Q: What does r2SCAN+U+rVV10 give for TlAgCo₂Br₆ (C2/c)?
A: The mean energy of the filled cobalt 3d states measured from the valence band edge is -3.93 eV, the Br 4p orbital occupancy per atom is 5.5 and the mean energy of the filled bromine 4p states measured from the valence band edge is -2.41 eV.

Task: estimate the r2SCAN+rVV10 result for CsGaCl4 (Pnma).
Answer: mean energy of the filled chlorine 3p states measured from the valence band edge -1.02 eV

Q: What does r2SCAN+rVV10 give for EuMg2Sb2 (P-3m1)?
A: The mean energy of the filled antimony 5p states measured from the valence band edge is -2.85 eV.

Task: estimate the r2SCAN+rVV10 result for ZnInGaTe₂Se₂ (P1).
Answer: mean energy of the filled gallium 4s states measured from the valence band edge -6.99 eV, Ga 4p orbital occupancy per atom 1.8, Te 5s orbital occupancy per atom 1.7, mean energy of the filled tellurium 5s states measured from the valence band edge -10.67 eV, Te 5p orbital occupancy per atom 4.4 and mean energy of the filled tellurium 5p states measured from the valence band edge -2.09 eV

Task: estimate the r2SCAN+rVV10 result for Rb₂KAcCl₆ (P2₁/c).
Answer: mean energy of the filled actinium 5f states measured from the valence band edge -0.54 eV, Cl 3p orbital occupancy per atom 5.6 and mean energy of the filled chlorine 3p states measured from the valence band edge -0.56 eV

Q: What does r2SCAN+rVV10 give for In₂Te₂S (Imm2)?
A: The mean energy of the filled tellurium 5p states measured from the valence band edge is -2.12 eV, the S 3p orbital occupancy per atom is 4.7 and the mean energy of the filled sulfur 3p states measured from the valence band edge is -1.84 eV.

Task: estimate the r2SCAN+rVV10 result for Cs₂PbI₃Cl (Immm).
Answer: mean energy of the filled iodine 5p states measured from the valence band edge -1.51 eV, Cl 3p orbital occupancy per atom 5.6 and mean energy of the filled chlorine 3p states measured from the valence band edge -2.64 eV

Task: estimate the r2SCAN+rVV10 result for Na2PuTe3 (C2/m).
Answer: mean energy of the filled tellurium 5p states measured from the valence band edge -1.38 eV

Q: What does r2SCAN+rVV10 give for NbIBrCl₂ (Immm)?
A: The mean energy of the filled chlorine 3p states measured from the valence band edge is -2.92 eV.

Q: What does r2SCAN+rVV10 give for RbPaTe₂Cl (P2₁/m)?
A: The mean energy of the filled tellurium 5s states measured from the valence band edge is -10.64 eV, the Te 5p orbital occupancy per atom is 4.5, the mean energy of the filled tellurium 5p states measured from the valence band edge is -2.23 eV, the Cl 3p orbital occupancy per atom is 5.4 and the mean energy of the filled chlorine 3p states measured from the valence band edge is -4.36 eV.

Task: estimate the r2SCAN+U+rVV10 result for MnGe₅Cl₁₂ (C2/m).
Answer: mean energy of the filled chlorine 3p states measured from the valence band edge -2.68 eV